{"formula": "InSbTe3", "sg": "R3m", "case": "+4.5% shear, axes [1-100] and [0001]", "xc": "rVV10", "lowest optical phonon at the zone centre (negative if imaginary) [cm⁻¹]": 29.88}
{"formula": "PtTe2", "sg": "Pnnm", "xc": "PET-OMat-S (machine-learned potential)", "lowest optical phonon at the zone centre (negative if imaginary) [cm⁻¹]": 38.85}
{"formula": "KTlTeSe4", "sg": "Cm", "case": "+0.8% biaxial strain in the (001) plane", "xc": "r²SCAN", "lowest optical phonon at the zone centre (negative if imaginary) [cm⁻¹]": 30.84}
{"formula": "TiNbRu6", "sg": "P4/mmm", "xc": "GGA-PBEsol", "lowest optical phonon at the zone centre (negative if imaginary) [cm⁻¹]": 116.3, "resistivity from phonons at 300 K (in the basal plane) [μΩ cm]": 20.87, "resistivity from phonons at 300 K (along c) [μΩ cm]": 24.65, "electron-phonon coupling constant λ": 1.150, "electrons' mean free path at 300 K [nm]": 2.962}
{"formula": "Cs2SN2", "sg": "R-3m", "xc": "PET-MAD-S 1.6+D3(BJ) (machine-learned potential)", "lowest optical phonon at the zone centre (negative if imaginary) [cm⁻¹]": 60.79}
{"formula": "TiTeH2", "sg": "R-3m", "case": "in the unit cell of HfTeH2", "xc": "rVV10", "lowest optical phonon at the zone centre (negative if imaginary) [cm⁻¹]": -212.6}
{"formula": "GaSeF", "sg": "R3m", "case": "under an applied pressure of 6 GPa", "xc": "HSE06+D3", "lowest optical phonon at the zone centre (negative if imaginary) [cm⁻¹]": 122.5}
{"formula": "RhMoNbTa", "sg": "P4mm", "xc": "HSE", "lowest optical phonon at the zone centre (negative if imaginary) [cm⁻¹]": 116.0}
{"formula": "NbCo2Si2", "sg": "I4/mmm", "case": "(100)-plane biaxial strain: +0.8%", "xc": "HSE", "lowest optical phonon at the zone centre (negative if imaginary) [cm⁻¹]": 146.4}
{"formula": "MoP", "sg": "P-6m2", "case": "+3.6% shear, axes [11-20] and [0001]", "xc": "r²SCAN", "lowest optical phonon at the zone centre (negative if imaginary) [cm⁻¹]": 371.0}
{"formula": "PdO2", "sg": "R-3m", "case": "in the unit cell of NiO2", "xc": "HSE06+D3", "lowest optical phonon at the zone centre (negative if imaginary) [cm⁻¹]": 589.4}
{"formula": "LiAu3Y4", "sg": "P4/mmm", "case": "under biaxial strain of +2.4% in the (001) plane, other dimensions fixed", "xc": "GGA-PBEsol", "lowest optical phonon at the zone centre (negative if imaginary) [cm⁻¹]": 31.93}
{"formula": "AuVHf2", "sg": "P4/mmm", "xc": "HSE12s", "lowest optical phonon at the zone centre (negative if imaginary) [cm⁻¹]": 87.25}
{"formula": "ZnLiSBr", "sg": "P3m1", "xc": "PET-OMat-S (machine-learned potential)", "lowest optical phonon at the zone centre (negative if imaginary) [cm⁻¹]": 52.24, "mean lattice thermal conductivity at 300 K [W/(m K)]": 7.561, "lattice thermal conductivity across the c axis at 300 K [W/(m K)]": 8.844, "lattice thermal conductivity along the c axis at 300 K [W/(m K)]": 4.995, "mean lattice thermal conductivity at 300 K with a single isotope of each element [W/(m K)]": 7.785}
{"formula": "CdSrBa2S4", "sg": "Cmmm", "xc": "PET-OMat-S (machine-learned potential)", "lowest optical phonon at the zone centre (negative if imaginary) [cm⁻¹]": -63.97}
{"formula": "Al2AgCuCo4", "sg": "Cmmm", "case": "(001)-plane biaxial strain: +3%", "xc": "EAM (force field)", "lowest optical phonon at the zone centre (negative if imaginary) [cm⁻¹]": 59.51}